Calculated properties

Q: What does MACE-MPA-0 (machine-learned potential) give for hcp Ag (P63/mmc, no. 194) (started as hcp)?
A: The energy relative to the face-centred cubic (fcc) structure is 1.78 meV per atom.